- (01-12) rhombohedral LaY2ScSe6 surface (space group R3), outermost layer Se, subsurface Se and Y, from the bulk band edges: r2SCAN+rVV10 valence band maximum below the vacuum level 5.70 eV
- (010) orthorhombic Sc2S3 surface (space group Fddd), outermost layer Sc2S3, subsurface Sc2S3, from the bulk band edges: r2SCAN valence band maximum below the vacuum level 5.82 eV
- (11-20) trigonal Zn4CoO5 surface (space group P3m1), outermost layer Zn4CoO5, subsurface Zn4CoO5, pattern: 1 of 2 that end so, from the bulk band edges: r2SCAN+U valence band maximum below the vacuum level 5.79 eV
- (100) orthorhombic RbSr2BiO5 surface (space group Immm), 8.5 Å slab: PBEsol valence band maximum below the vacuum level 4.22 eV